We ran r²SCAN+rVV10 on orthorhombic La₄AlSbN (space group Cmcm) and found that its calculated density is 5.84 g cm⁻³.
When a-HfO₂-Al₂O₃-SiO₂ (14.6 mol% SiO₂ and 12.4 mol% Al₂O₃, balance HfO₂) is calculated with r²SCAN+rVV10 (remark: a learned potential made the glass), the mass density (ρ) is 7.365 g cm⁻³, the Young's modulus (Y) is 137.454 GPa, the mean coordination of the cations is 5.609, the average bond distance is 2.002 Å and the formation energy per atom is -3.502 eV per atom.